At the r2SCAN+rVV10 shifted to the HSE06 gap level, NaSr2Cd2Sb3 (space group Pnma) shows a calculated excess of the optical onset over the energy gap of 0.30 eV, a threshold energy for direct absorption of 10 per micrometer of 1.73 eV, a 589 nm absorption coefficient due to k-conserving transitions of 15 per μm and an ideal solar cell efficiency for a 0.5 μm thick absorber with direct absorption only of 19.3 %.
According to r2SCAN with HSE06 band edges, a europium dopant on a copper site (EuCu) in CuNbS3 (space group Pnma) (growth conditions most conducive to defect formation) (remark: further charges may be stable) has an energy of formation for net charge +1 with the electron chemical potential at the VBM of 0.06 eV.